DFT results

Sc4IrPt2 [R-3m] / r²SCAN / colour CIELAB (L*): 77 / colour CIELAB (a*): -3 / colour CIELAB (b*): 15 / colour CIELAB (C*): 15
orthorhombic Rh6Zn5Zr [Cmmm, No. 65] / r²SCAN / colour CIELAB (L*): 76 / colour CIELAB (a*): 0.00 / colour CIELAB (b*): 1 / colour CIELAB (C*): 1
TiCu2Zn3 [P63/mmc] / r²SCAN / colour CIELAB (L*): 72 / colour CIELAB (a*): 6 / colour CIELAB (b*): 0.00 / colour CIELAB (C*): 6
Ba2Zn4SnSi3 [P4mm] / r²SCAN / colour CIELAB (L*): 77 / colour CIELAB (a*): 1 / colour CIELAB (b*): -4 / colour CIELAB (C*): 4
orthorhombic Cu4La3P4 [Immm, No. 71] / r²SCAN / colour CIELAB (L*): 73 / colour CIELAB (a*): -1 / colour CIELAB (b*): 3 / colour CIELAB (C*): 4
SrPt2InSn [P21/m] / r²SCAN / colour CIELAB (L*): 84 / colour CIELAB (a*): -3 / colour CIELAB (b*): 12 / colour CIELAB (C*): 13
hexagonal CuInY [P-62m, No. 189] / r²SCAN / colour CIELAB (L*): 77 / colour CIELAB (a*): -1 / colour CIELAB (b*): 5 / colour CIELAB (C*): 5
orthorhombic Ir5SbSc2 [Pbam, No. 55] / r²SCAN / colour CIELAB (L*): 81 / colour CIELAB (a*): -1 / colour CIELAB (b*): 0.00 / colour CIELAB (C*): 1
monoclinic Au2La3Sn2 [C2/m, No. 12] / r²SCAN / colour CIELAB (L*): 73 / colour CIELAB (a*): 1 / colour CIELAB (b*): 4 / colour CIELAB (C*): 4
orthorhombic Au3SbSr [Cmcm, No. 63] / r2SCAN+rVV10 / colour CIELAB (L*): 79 / colour CIELAB (a*): 5 / colour CIELAB (b*): 3 / colour CIELAB (C*): 6
orthorhombic IrNbSi [Pnma, No. 62] / r²SCAN / colour CIELAB (L*): 79 / colour CIELAB (a*): 0.00 / colour CIELAB (b*): 2 / colour CIELAB (C*): 2
K2PtPaO6 [Fm-3m] / r²SCAN / colour CIELAB (L*): 43 / colour CIELAB (a*): -2 / colour CIELAB (b*): -10 / colour CIELAB (C*): 10
orthorhombic NbZn5 [Cmmm, No. 65] / r²SCAN / colour CIELAB (L*): 75 / colour CIELAB (a*): 1 / colour CIELAB (b*): 3 / colour CIELAB (C*): 3
La3O4Te [P4/mmm] / r²SCAN / colour CIELAB (L*): 29 / colour CIELAB (a*): 10 / colour CIELAB (b*): -10 / colour CIELAB (C*): 14
tetragonal AlBaSiZn2 [I4mm, No. 107] / r²SCAN / colour CIELAB (L*): 76 / colour CIELAB (a*): 1 / colour CIELAB (b*): -4 / colour CIELAB (C*): 4
hexagonal Au3Ca2In6 [P-62m, No. 189] / r²SCAN / colour CIELAB (L*): 82 / colour CIELAB (a*): -3 / colour CIELAB (b*): 2 / colour CIELAB (C*): 3